DFT results

cubic Pd2AlSn3 (space group Pn-3m) was studied in PET-OMAD-S (machine-learned potential), where its unit cell volume equals 250.2 Å³ and its number of formula units Z equals 2.
triclinic Ni2Pd2CuAg (space group P-1) was studied in MACE-MPA-0 (machine-learned potential), where its unit cell volume (Z = 1) equals 82.94 Å³ and its volume per atom equals 13.82 Å³.
Within r2SCAN0, Ca7Mg24BeO32 (space group Cm) is found to have a unit cell volume (128 atoms) of 1299 Å³.
hexagonal CuAl5 (space group P-62m) was studied in r2SCAN meta-GGA, where its unit cell volume equals 91.06 Å³ and its number of atoms in the cell equals 6.
Within r2SCAN meta-GGA, NbMoNi14 (space group P4/mmm) is found to have a unit cell volume (Z = 1) of 178.6 Å³ and a volume per atom of 11.16 Å³.
Within r2SCAN meta-GGA, CsCl-type cadmium oxide is found to have a unit cell volume (Z = 1) of 24.38 Å³ and a volume per atom of 12.19 Å³.
Within DFT (PBEsol), orthorhombic Ag2SiSSe2 (space group Cmc21) is found to have a unit cell volume (24 atoms) of 539.9 Å³ and a volume per atom of 22.50 Å³.
Within r2SCAN+rVV10, orthorhombic Ti3O4F3 (space group Pmmm) is found to have a unit cell volume (Z = 1) of 124.2 Å³.
Within r2SCAN meta-GGA, antifluorite magnesium germanide is found to have a unit cell volume (12 atoms) of 257.8 Å³.
trigonal CoCu2 (space group P-3m1) was studied in EAM (force field), where its unit cell volume equals 34.79 Å³ and its number of formula units Z equals 1.
rhombohedral La4Cd3Ga (space group R-3m) was studied in r2SCAN meta-GGA, where its unit cell volume (hexagonal axes) equals 707.3 Å³ and its number of formula units Z equals 3.
Within r2SCAN+rVV10, monoclinic GaTaF6 (space group P2/c) is found to have a unit cell volume of 240.5 Å³ and a number of formula units Z of 2.
Within r2SCAN+D3, bismuthinite (bismuth sulfide) (space group Pnma) is found to have a unit cell volume (20 atoms) of 501.0 Å³.
Within DFT (PBE), Cd2ZnS2Se (space group P3m1) is found to have a unit cell volume (6 atoms) of 150.3 Å³.
Within DFT (PBEsol), tetragonal RbK2ReO4 (space group I-4) is found to have a unit cell volume of 307.0 Å³, a number of atoms in the cell of 16 and a volume per atom of 19.19 Å³.
Within DFT (PBEsol), cubic TiAgCuGa (space group F-43m) is found to have a unit cell volume (16 atoms) of 233.9 Å³.
monoclinic As4S3Te3 (space group C2/m) was studied in PBE+D3(BJ), where its unit cell volume equals 471.1 Å³ and its number of formula units Z equals 2.
Within r2SCAN meta-GGA, monoclinic YZn11Ga (space group C2/m) is found to have a unit cell volume (Z = 2) of 397.8 Å³.
FeSi-type cobalt monosilicide was studied in DFT (PBE), where its unit cell volume equals 86.98 Å³ and its number of atoms in the cell equals 8.
tetragonal ZrAgSi2 (space group P4/nmm) was studied in PET-OMat-S (machine-learned potential), where its unit cell volume (8 atoms) equals 136.8 Å³.
trigonal LaCuS2 (space group P3m1) was studied in DFT (PBEsol), where its unit cell volume equals 87.05 Å³ and its number of formula units Z equals 1.
orthorhombic Cd3AsI3 (space group Cmc21) was studied in DFT (PBE), where its unit cell volume equals 1116 Å³, its number of formula units Z equals 4 and its volume per atom equals 39.86 Å³.
Within r2SCAN meta-GGA, rhombohedral La3Ni8Au (space group R3m) is found to have a unit cell volume (hexagonal axes) of 556.6 Å³, a number of atoms in the cell of 36 and a volume per atom of 15.46 Å³.
Within DFT (PBEsol), Ru3Ge2 (space group P-3m1) is found to have a unit cell volume (Z = 1) of 74.13 Å³.